DFT results

* Nb48InSi15 (space group P1): r2SCAN shear modulus 74 GPa, Young's modulus 197 GPa
* Nb2MnFe3 (space group P63/mmc): r2SCAN+DMFT at 600 K with a fixed double counting magnetic ions' share of the states at the poorer edge of the gap by DMFT, taken as 0 if there is no gap or a wide band sets it 0.00 %
* Ca3Al3NbSi2O14 (space group P321), holes: HSE06 + spin-orbit coupling (remark: The holes are so heavy that they may hop rather than move in bands, which the calculation assumes) highest power factor over relaxation time (300 K) 15 ×10¹⁰ W/(m K² s), highest power factor over relaxation time (600 K) 18 ×10¹⁰ W/(m K² s), highest power factor over relaxation time (900 K) 18 ×10¹⁰ W/(m K² s)
* MgIr2Si (space group Cmcm): r2SCAN theoretical band gap 0.00 eV
* C2H8N8O6Sr (space group C2/c): r2SCAN+rVV10 mean Bader charge (Sr) 1.71 e, mean Bader charge (C) 1.03 e, mean Bader charge (O) -1.07 e, mean Bader charge (N) -0.29 e, mean Bader charge (H) 0.62 e
* C17H16O2S (space group P-1): r2SCAN+rVV10 field gradient Vzz (S) -1.23 ×10²¹ V/m², field gradient's asymmetry (S) 0.14, quadrupole coupling size (S) 2.06 MHz, highest NQR line (S) 1.04 MHz
* Ca2ScMgO (space group P4/mmm): r2SCAN colour CIELAB (L*) 72, colour CIELAB (a*) -3, colour CIELAB (b*) 6, colour CIELAB (C*) 7
* C12H12Br2CdN2 (space group C2/c): r2SCAN+rVV10 formation energy -0.16 eV per atom
* InGaAs2(100) [P-4m2] [zincblende (110)]/MgF2(110) [P42/mnm] heterointerface: r2SCAN+rVV10 with HSE06 band edges valence offset (film less substrate) 6.40 eV, conduction offset (film less substrate) -2.67 eV
* Zr3FeN (space group Cmcm): r2SCAN log moment slope with log volume 2.79, hydrostatic bulk modulus 139 GPa
* Sc2AsTe (space group R-3m), Se substituting for Te, 1 in 7: HISS density of states within about 0.4 eV of the Fermi level 0.349 states/eV per atom
* MnAl (space group Pm-3m): HSE06 density of states within about 0.4 eV of the Fermi level 0.331 states/eV per atom, spin polarisation near the Fermi level -56.40 %, largest spin moment on one atom 3.915 μB [lab value: MnAl (τ, P4/mmm): ordered moment = 1.94 μB (for Mn)]
* GdPdIn (space group P-62m): r2SCAN volume 22.2 Å³ per atom
* La2NiRhO6 (space group C2/m): r2SCAN+U bulk modulus 172 GPa
* Sr2PdAgN (space group P4/mmm): PET-OMAD-S (machine-learned potential) formation energy -0.42 eV per atom
* MgGa2S4 (space group I-4): HSE06 theoretical least direct gap 3.91 eV, theoretical band gap with spin-orbit coupling 3.90 eV